Computed values

Calculations on body-centered cubic Li(100) grown on tetragonal MnAl(001), lattice match 2 with r2SCAN+rVV10 yield a work of separation W_sep of 2.07 J m-2, a closest atomic contact across the interface of 2.72 Å and a contact potential difference Φ(Li) − Φ(MnAl) of -1.44 eV.
Calculations on defect chalcopyrite ZnAl2Te4(100) grown on tetragonal Cu2CdSiTe4(001) with r2SCAN+rVV10 yield a work of separation W_sep of 0.290 J m-2, a closest atomic contact across the interface of 2.60 Å and an interface dipole of -0.573 eV.
With r2SCAN+rVV10, we obtain for cubic Na2S(111) grown on hexagonal PbI2(0001) [4H polytype] a work of separation W_sep of 0.232 J m-2, a closest atomic contact across the interface of 3.60 Å and an interface dipole of -0.311 eV.
Calculations on tetragonal Nb5Te4(100) grown on monoclinic As2Se3(010) with r2SCAN+rVV10 (remark: this method failed a lab check: work of separation) yield a work of separation W_sep of 0.16 J m-2.
Calculations on orthorhombic KO(010) grown on cubic KBr(100) with r2SCAN+rVV10 yield a work of separation W_sep of 0.536 J m-2, a closest atomic contact across the interface of 2.58 Å and an interface dipole of -0.796 eV.
With r2SCAN+rVV10, we obtain for hexagonal BN(0001) grown on orthorhombic RuP2(010) a work of separation W_sep of 0.337 J m-2, a closest atomic contact across the interface of 3.28 Å and an interface dipole of -0.387 eV.
Calculations on Pm-3m SrTiO3(100) on I-42m Cu2CdSnS4(001) with r2SCAN+rVV10 yield a work of separation W_sep of 0.880 J m-2, a closest atomic contact across the interface of 1.93 Å and an interface dipole of 0.0889 eV.
With r2SCAN+rVV10, we obtain for zircon-type NbBO4(100) grown on tetragonal GeO2(110) a work of separation W_sep of 0.61 J m-2, a closest atomic contact across the interface of 1.94 Å and an interface dipole of -1.19 eV.
With r2SCAN+rVV10, we obtain for the Al-terminated 211 MAX-type V2AlC(0001)/Cu(001) interface a work of separation W_sep of 3.70 J m-2, a work of adhesion (limited to the metal's work of cohesion) of 3.70 J m-2, an equilibrium contact angle of 33.7 deg and an equilibrium interfacial distance d0 of 1.98 Å.
With r2SCAN+rVV10, we obtain for Pnma NiGe(001) on P63/mmc Ru(10-11) a work of separation W_sep of 3.89 J m-2, a closest atomic contact across the interface of 2.35 Å and a contact potential difference Φ(NiGe) − Φ(Ru) of -0.360 eV.
Calculations on cubic TiN(100) grown on tetragonal TlInSe2(211) with r2SCAN+rVV10 (remark: this method failed a lab check: work of separation) yield a work of separation W_sep of 0.659 J m-2.
Calculations on hexagonal Re(10-10) grown on orthorhombic Bi2SiO5(110) with r2SCAN+rVV10 (remark: this method failed a lab check: work of separation) yield a work of separation W_sep of 1.85 J m-2.
Calculations on body-centered cubic Nb(110) grown on cubic LaMg(110) with r2SCAN+rVV10 yield a work of separation W_sep of 2.55 J m-2, a closest atomic contact across the interface of 2.81 Å and a contact potential difference Φ(Nb) − Φ(LaMg) of 1.38 eV.
Calculations on P4/mmm CoPt(101) on P42/mnm CrO2(101) with r2SCAN+rVV10 yield a work of separation W_sep of 2.40 J m-2, a closest atomic contact across the interface of 1.82 Å and a contact potential difference Φ(CoPt) − Φ(CrO2) of -0.73 eV.
With r2SCAN+rVV10, we obtain for rock-salt NbN(100) grown on tetragonal CsN3(112) (remark: this method failed a lab check: work of separation) a work of separation W_sep of 0.589 J m-2.
Calculations on yellow TlI(001) grown on cubic SiGe(110) with r2SCAN+rVV10 yield a work of separation W_sep of 0.62 J m-2, a closest atomic contact across the interface of 2.56 Å and an interface dipole of -0.84 eV.
Calculations on orthorhombic PdS2(001) grown on orthorhombic BaZnF4(010) with r2SCAN+rVV10 yield a work of separation W_sep of 0.312 J m-2, a closest atomic contact across the interface of 2.80 Å and an interface dipole of 0.130 eV.
With r2SCAN+rVV10, we obtain for the A-type sesquioxide-type La2O3(0001)/Au(111) interface (remark: this method failed a lab check: a work of adhesion's change between two substrates) a work of separation W_sep of 0.770 J m-2, a work of adhesion (limited to the metal's work of cohesion) of 0.774 J m-2 and an equilibrium contact angle of 112 deg.
Calculations on cubic LaH2(110) grown on trigonal Ho2O2Se(0001) with r2SCAN+rVV10 (remark: this method failed a lab check: work of separation) yield a work of separation W_sep of 0.84 J m-2.
Calculations on cubic ScN(100) grown on cubic Ag2MoO4(110) with r2SCAN+rVV10 yield a work of separation W_sep of 1.68 J m-2, a closest atomic contact across the interface of 2.01 Å and an interface dipole of -1.43 eV.
With r2SCAN+rVV10, we obtain for orthorhombic ScSi(010) grown on trigonal ThCu2P2(10-11) (remark: this method failed a lab check: work of separation) a work of separation W_sep of 1.89 J m-2.
With r2SCAN+rVV10, we obtain for rhombohedral TlBiS2(10-14) grown on cubic PbSe(110) a work of separation W_sep of 0.500 J m-2, a closest atomic contact across the interface of 2.88 Å and an interface dipole of -0.206 eV.
With r2SCAN+rVV10, we obtain for bixbyite-type Pr2O3(110) grown on tetragonal AlInP2(112) [zincblende (110)] a work of separation W_sep of 1.75 J m-2, a closest atomic contact across the interface of 1.77 Å and an interface dipole of -2.75 eV.
With r2SCAN+rVV10, we obtain for F-43m GaAs(110) on P-4m2 Ga2AsP(112) [zincblende (110)], fit 2 an ideal work of separation of 1.81 J m-2, a minimum atom–atom separation across the interface of 2.36 Å and an interface dipole of -0.03 eV.
Calculations on tetragonal Fe2B(101) grown on tetragonal HfH2(112) with r2SCAN+rVV10 yield a work of separation W_sep of 3.44 J m-2, a closest atomic contact across the interface of 1.74 Å and a contact potential difference Φ(Fe2B) − Φ(HfH2) of 0.82 eV.
With r2SCAN+rVV10, we obtain for body-centered cubic Mo(110) grown on orthorhombic Y3Ge4(001) a work of separation W_sep of 3.27 J m-2, a closest atomic contact across the interface of 2.48 Å and a contact potential difference Φ(Mo) − Φ(Y3Ge4) of 0.23 eV.
Calculations on cubic ZnSe(110) grown on orthorhombic perovskite KNbO3(100), lattice match 4 with r2SCAN+rVV10 yield a work of separation W_sep of 0.431 J m-2, a closest atomic contact across the interface of 2.03 Å and an interface dipole of 2.89 eV.
Calculations on orthorhombic TiSi(210) grown on body-centered cubic Ta(100) with r2SCAN+rVV10 yield a work of separation W_sep of 3.54 J m-2, a closest atomic contact across the interface of 2.45 Å and a contact potential difference Φ(TiSi) − Φ(Ta) of 0.498 eV.
Calculations on hexagonal NbN(10-10) grown on NaCl-type KH(100) with r2SCAN+rVV10 (remark: this method failed a lab check: work of separation) yield a work of separation W_sep of 0.416 J m-2.
Calculations on tetragonal K2HgO2(101) grown on bixbyite Gd2O3(110) with r2SCAN+rVV10 yield a work of separation W_sep of 0.88 J m-2, a closest atomic contact across the interface of 2.31 Å and an interface dipole of -2.19 eV.
With r2SCAN+rVV10, we obtain for tetragonal Ba2ZnN2(001) grown on hexagonal MoTe2(0001) a work of separation W_sep of 0.574 J m-2, a closest atomic contact across the interface of 3.61 Å and an interface dipole of -2.69 eV.
Calculations on hexagonal BaAgP(10-12) grown on half-Heusler ZrCoBi(110) with r2SCAN+rVV10 yield a work of separation W_sep of 1.77 J m-2, a closest atomic contact across the interface of 2.25 Å and an interface dipole of -1.24 eV.